Computed values

We ran r²SCAN+rVV10 on BPSe4 in I222 and found that its nearest neighbours (B–Se) is 2.07 Å and its nearest neighbours (P–Se) is 2.21 Å. We ran r²SCAN+rVV10 on rhombohedral ordered CsI0.375Br0.625 in No. 166 and found that its nearest neighbours (Cs–Br) is 3.61 Å and its nearest neighbours (Cs–I) is 3.79 Å. When triclinic Cm6OsBr10 in No. 2 is calculated with r²SCAN+rVV10, the nearest neighbours (Cm–Os) is 2.69 Å and the nearest neighbours (Cm–Br) is 2.86 Å. When monoclinic C12H9EuN2O8 in No. 9 is calculated with r²SCAN+rVV10, the nearest neighbours (H–O) is 0.98 Å, the nearest neighbours (H–C) is 1.08 Å, the nearest neighbours (C–O) is 1.25 Å, the nearest neighbours (N–C) is 1.33 Å and the nearest neighbours (Eu–O) is 2.35 Å. When La3CoGe3 in C2/m is calculated with r²SCAN, the nearest neighbours (Co–Ge) is 2.44 Å, the nearest neighbours (Ge–Ge) is 2.68 Å and the nearest neighbours (La–Ge) is 3.04 Å. When monoclinic cesium hexachloroniobate(V) in No. 15 is calculated with r²SCAN+rVV10, the nearest neighbours (Nb–Cl) is 2.36 Å and the nearest neighbours (Cs–Cl) is 3.55 Å. We ran r²SCAN on cubic PaAlBa2O6 in No. 225 and found that its nearest neighbours (Al–O) is 1.96 Å, its nearest neighbours (Pa–O) is 2.18 Å and its nearest neighbours (Ba–O) is 2.93 Å. When orthorhombic SnAu3Ag in No. 63 is calculated with r²SCAN, the nearest neighbours (Ag–Au) is 2.85 Å, the nearest neighbours (Au–Au) is 2.87 Å and the nearest neighbours (Au–Sn) is 2.88 Å. We ran r²SCAN on tetragonal Pd3RhZr8 in No. 123 and found that its nearest neighbours (Zr–Rh) is 2.85 Å and its nearest neighbours (Zr–Pd) is 2.90 Å. We ran r²SCAN on tetragonal Sn2PtOsNb2 in No. 122 and found that its nearest neighbours (Nb–Os) is 2.66 Å and its nearest neighbours (Pt–Sn) is 2.70 Å. We ran r²SCAN on SrZnAl in Pnma and found that its nearest neighbours (Zn–Al) is 2.70 Å and its nearest neighbours (Sr–Zn) is 3.23 Å. When Ba6Gd2W3O18 in R-3m is calculated with r²SCAN, the nearest neighbours (W–O) is 1.84 Å, the nearest neighbours (Gd–O) is 2.21 Å and the nearest neighbours (Ba–O) is 2.74 Å. We ran r²SCAN on trigonal Ga2CrTi3C2 in No. 156 and found that its nearest neighbours (Cr–C) is 2.03 Å, its nearest neighbours (Ti–C) is 2.09 Å, its nearest neighbours (Cr–Ga) is 2.70 Å and its nearest neighbours (Ti–Ga) is 2.80 Å. We ran r²SCAN on Ti8MnPd3 in P4/mmm and found that its nearest neighbours (Ti–Mn) is 2.66 Å and its nearest neighbours (Ti–Pd) is 2.73 Å. When cubic PdRhFeMg in No. 216 is calculated with r²SCAN, the nearest neighbours (Fe–Rh) is 2.65 Å, the nearest neighbours (Mg–Pd) is 2.65 Å and the nearest neighbours (Mg–Rh) is 2.65 Å. We ran r²SCAN+rVV10 on triclinic C18H26N4NiO4 in No. 2 and found that its nearest neighbours (H–C) is 1.08 Å, its nearest neighbours (C–O) is 1.26 Å, its nearest neighbours (N–C) is 1.35 Å and its nearest neighbours (N–Ni) is 2.06 Å. When monoclinic Au5Pt2Pd5 in No. 12 is calculated with r²SCAN, the nearest neighbours (Pt–Pt) is 2.77 Å, the nearest neighbours (Pd–Au) is 2.80 Å and the nearest neighbours (Pd–Pd) is 2.80 Å. We ran r²SCAN on hexagonal Al2NiLa6 in No. 189 and found that its nearest neighbours (La–Ni) is 2.87 Å and its nearest neighbours (La–Al) is 3.32 Å. We ran r²SCAN+rVV10 on monoclinic Ge2SbTe4 in No. 12 and found that its nearest neighbours (Ge–Te) is 2.82 Å and its nearest neighbours (Sb–Te) is 3.03 Å. We ran r²SCAN on cubic Nb3Ti in No. 225 and found that its nearest neighbours (Nb–Nb) is 2.85 Å and its nearest neighbours (Ti–Nb) is 2.85 Å. We ran r²SCAN on tetragonal Zn7NiSr2 in No. 115 and found that its nearest neighbours (Ni–Zn) is 2.47 Å, its nearest neighbours (Zn–Zn) is 2.47 Å and its nearest neighbours (Sr–Ni) is 3.32 Å. When trigonal La4P2Br3 in No. 164 is calculated with r²SCAN+rVV10, the nearest neighbours (La–P) is 2.90 Å and the nearest neighbours (La–Br) is 3.09 Å. When tetragonal PtPd2V in No. 123 is calculated with r²SCAN, the nearest neighbours (Pd–Pd) is 2.73 Å and the nearest neighbours (V–Pt) is 2.73 Å. When rhombohedral AgSiP in No. 160 is calculated with r²SCAN, the nearest neighbours (Si–P) is 2.27 Å and the nearest neighbours (Ag–Si) is 2.42 Å. We ran r²SCAN+U on monoclinic titanium trifluoride in No. 15 and found that its nearest neighbours (Ti–F) is 1.93 Å. We ran r²SCAN on tetragonal Zn4Pd3MgSr2 in No. 115 and found that its nearest neighbours (Pd–Zn) is 2.57 Å, its nearest neighbours (Mg–Zn) is 2.67 Å and its nearest neighbours (Sr–Pd) is 3.25 Å. We ran r²SCAN on tetragonal Ru5Nb4Sc in No. 123 and found that its nearest neighbours (Nb–Ru) is 2.70 Å and its nearest neighbours (Sc–Ru) is 2.80 Å. When orthorhombic C12H12NaO12Sm in No. 20 is calculated with r²SCAN+rVV10, the nearest neighbours (H–O) is 0.97 Å, the nearest neighbours (H–C) is 1.08 Å, the nearest neighbours (C–O) is 1.25 Å, the nearest neighbours (C–C) is 1.38 Å, the nearest neighbours (Na–O) is 2.31 Å and the nearest neighbours (Sm–O) is 2.33 Å. We ran r²SCAN+U on trigonal MoCdTlF6 in No. 163 and found that its nearest neighbours (Mo–F) is 2.07 Å, its nearest neighbours (Cd–F) is 2.25 Å and its nearest neighbours (Tl–F) is 2.78 Å. We ran r²SCAN+rVV10 on Mg3MnSe4 in Pmn21 and found that its nearest neighbours (Mn–Se) is 2.54 Å and its nearest neighbours (Mg–Se) is 2.56 Å. When tetragonal PbEu in No. 123 is calculated with r²SCAN, the nearest neighbours (Eu–Pb) is 3.48 Å. When orthorhombic Pd2CoTe2 in No. 72 is calculated with r²SCAN, the nearest neighbours (Co–Te) is 2.47 Å and the nearest neighbours (Pd–Te) is 2.65 Å.